Computed values

C16H14CdN6S4 [P-1] / r²SCAN+rVV10 / distance to the next valence band: 0.01 eV
Ag8Cu [P-1], (001) surface, thickness t = 18.3 Å / PET-MAD-S 1.6 (machine-learned potential) / surface energy: 1.12 J/m²
LuCuO3 [Pnma] / r2SCAN / electron Frohlich coupling: 0.893 / electron polaron binding: 40 meV / electron polaron mass: 1.4 m_e / mean longitudinal polar phonon: 44 meV
LaNi2Cu [R-3m] / r2SCAN / resistivity times mean free path along worst axis: 22.6 ×10⁻¹⁶ Ω m²
AgIn(SeO3)2 [Pnma] / r2SCAN / energy above hull: 0.0 meV/atom / cohesive energy: 3.75 eV/atom / density: 5.43 g/cm³
ZrBe5 [P6/mmm] / r2SCAN / colour CIELAB (L*): 75 / colour CIELAB (a*): 1 / colour CIELAB (b*): 1 / colour CIELAB (C*): 1
Ce4CO3 [R-3m] / r2SCAN / net moment: 0.00 μB per atom
ScVNi2Sn2 [Pmn2_1] / r2SCAN / electrons per atom (filled shells, Sc 3d): 1.9 / band centre from the valence band top (filled shells, Sc 3d): -1.77 eV / electrons per atom (filled shells, V 3d): 3.9 / band centre from the valence band top (filled shells, V 3d): -1.54 eV / electrons per atom (filled shells, Ni 3d): 8.8 / band centre from the valence band top (filled shells, Ni 3d): -2.19 eV
GeRu2O7 [P2_1/c] / r²SCAN+rVV10 / largest atomic moment: 1.01 μB / magnetisation: 0.00 T / lead of parallel spins over the best other order: -109 meV per magnetic atom
Mg3Al14O24 [Cm], Mg_i, Δμ at the growth limit of lowest defect ΔHf / r²SCAN with HSE06 band edges / formation energy with Fermi level at valence band top (charge +2): -8.71 eV
Ni2Fe3Nb(PO4)6 [R3] / r²SCAN+U shifted to the HSE06 gap / onset of direct absorption at 1 per μm: 4.18 eV / theoretical onset above band gap: 0.13 eV / onset of direct absorption at 10 per μm: 4.35 eV / direct absorption at 589 nm: 0.00 per μm / efficiency of an ideal solar cell 0.5 μm thick by direct absorption: 0.0 %
ScZnAl2 [P4/mmm] / r2SCAN / interband ε2 (3 eV): 15 / interband ε2 (5 eV): 13
FeCuSb [P4/nmm], (100) surface, FeCuSb termination above FeCuSb / r2SCAN / moment within spheres of topmost atoms (Fe): 2.96 μB
Li10ZnP4S16 [P1] / r2SCAN / electron mass (along b): 0.64 m_e / electron mass (at 13° from c): 1.3 m_e / electron mass (at 13° from the normal to the bc plane): 6.9 m_e
Ni2RhCuN [P4/mmm] / r2SCAN / energy of formation: 0.06 eV per atom
ErGa3 [Pm-3m] / r2SCAN / phonon energy below which half of the resistivity at 77 K lies: 11 meV
ZnHfO3 [R3c] / r2SCAN / theoretical least direct gap: 4.24 eV
wurtzite BeTe [P63mc], N on Te's site, in the growth that favours it most / r²SCAN with HSE06 band edges / formation energy with Fermi level at valence band top (charge 0): 2.93 eV / formation energy with Fermi level at valence band top (charge -1): 3.05 eV
KBiS2 [P-3m1] / PBEsol / median energy of the optical transitions: 3.850 eV
La2AgIn2 [C2/m] / r2SCAN / electrons per atom (filled shells, In 5s): 1.2 / band centre from the Fermi level (filled shells, In 5s): -5.41 eV / electrons per atom (filled shells, In 5p): 2.3 / band centre from the Fermi level (filled shells, In 5p): -1.49 eV
TaAu [P4/nmm] / r2SCAN / states at Fermi level with spin-orbit coupling: 0.73 per eV per atom
Ca6NiAs2 [P-62m] / PET-OMat-S (machine-learned potential) / lowest optical phonon at the zone centre (negative if imaginary): 68.98 cm⁻¹
FePt3O8 [P6_3mc] / r2SCAN / log moment slope with log volume: 0.65 / hydrostatic bulk modulus: 114 GPa
MoSi2-type OsAl2, (110) surface / r2SCAN / surface energy: 2.18 J/m²